Simulation summary

According to r2SCAN, Sc3Ir2PdAl3 (No. 189) has a volume of the conventional unit cell of 154.5 Å³ and a number of formula units Z of 1.
According to PET-MAD-S 1.6 (machine-learned potential), InGa3AlSb5 (No. 8) has a conventional cell volume of 604.4 Å³, a number of formula units Z of 2 and a volume per atom of 30.22 Å³.
According to r2SCAN, PbTaO3 (No. 221) has a cell volume (5 atoms) of 66.82 Å³.
At the HSE06 level, Nb2Mn (No. 139) shows a unit cell volume (Z = 2) of 93.04 Å³.
At the rVV10 level, CH8N4O4Se (No. 2) shows a unit cell volume (36 atoms) of 333.1 Å³ and a volume per atom of 9.253 Å³.
At the r2SCAN+rVV10 level, Na2CdGe2S6 (No. 43) shows a volume of the unit cell of 2110 Å³ and a number of atoms in the cell of 88.
According to PET-OMat-S (machine-learned potential), AuHg2GaTe4 (No. 121) has a cell volume (16 atoms) of 543.2 Å³.
According to HSE06, CuB3O5 (No. 19) has a conventional cell volume of 381.6 Å³ and a number of formula units Z of 4.
At the r2SCAN level, Cs3N2Br9 (No. 44) shows a unit cell volume (28 atoms) of 1057 Å³.
At the r2SCAN level, Ba3LaRu2Ta2O12 (No. 115) shows a conventional cell volume of 264.8 Å³ and a number of formula units Z of 1.
At the HSEsol level, Si6AsH3 (No. 36) shows a unit-cell volume of 670.4 Å³, a number of formula units Z of 4 and a volume per atom of 16.76 Å³.
According to r2SCAN, Hg2BeTe3 (No. 156) has a conventional cell volume (Z = 1) of 186.3 Å³.
At the r2SCAN level, FeZrO3F2 (C2/c) shows a volume of the conventional unit cell of 342.4 Å³, a number of atoms in the cell of 28 and a volume per atom of 12.23 Å³.
According to r2SCAN+rVV10, PbSO4 (No. 31) has a volume of the unit cell (Z = 2) of 171.2 Å³ and a volume per atom of 14.27 Å³.
At the r2SCAN level, Be2ScSbO6 (No. 148) shows a unit cell volume (hexagonal axes, Z = 3) of 299.1 Å³.
At the r2SCAN level, Mn2FeRuNi2Ga2 (P-4m2) shows a unit cell volume of 97.77 Å³ and a number of atoms in the cell of 8.
At the HISS level, In2AlGaSe4 (No. 121) shows a unit cell volume of 414.8 Å³, a number of formula units Z of 2 and a volume per atom of 25.93 Å³.
According to r2SCAN, U2NiHgSn2 (No. 187) (remark: doubtful) has a unit cell volume of 129.8 Å³, a number of atoms in the cell of 6 and a volume per atom of 21.63 Å³.
At the PBEsol level, Sr2HfSnO6 (No. 123) shows a unit cell volume (Z = 1) of 136.0 Å³.
At the r2SCAN level, HfTi2N (No. 65) shows a unit cell volume of 118.6 Å³ and a number of formula units Z of 2.
According to PBEsol, IrTaO4 (I41md) has a volume of the unit cell of 269.6 Å³, a number of atoms in the cell of 24 and a volume per atom of 11.23 Å³.
According to EAM (force field), AgCu8 (No. 12) has a cell volume V of 226.2 Å³ and a number of formula units Z of 2.
At the SevenNet-l3i5 (machine-learned potential) level, BeZnB (No. 216) shows a conventional cell volume of 126.7 Å³ and a number of atoms in the cell of 12.
At the r2SCAN level, La2GeSi (Pmc21) shows a unit cell volume (8 atoms) of 211.4 Å³.
According to PBE, simple cubic Bi has a unit cell volume (1 atom) of 35.12 Å³ and a volume per atom of 35.12 Å³.
At the r2SCAN level, Sr2Zn(OH)6 (P21/c) shows a cell volume V of 285.9 Å³, a number of formula units Z of 2 and a volume per atom of 9.530 Å³.
At the r2SCAN level, Zr3Bi (No. 11) shows a unit cell volume (8 atoms) of 193.0 Å³.
At the r2SCAN level, BaSrTiSnO6 (No. 47) shows a unit cell volume (Z = 1) of 130.9 Å³.
At the HSE06 level, CrMn2Al5 (No. 139) (remark: doubtful) shows a volume of the unit cell of 241.1 Å³ and a number of atoms in the cell of 16.
According to rev-vdW-DF2, Pd2CuSn (No. 123) has a cell volume of 64.05 Å³ and a number of formula units Z of 1.
At the rev-vdW-DF2 level, IrTeI (No. 156) shows a volume of the unit cell (Z = 1) of 82.74 Å³.
According to r2SCAN, Mn4OsGe (No. 65) has a unit cell volume (12 atoms) of 166.8 Å³ and a volume per atom of 13.90 Å³.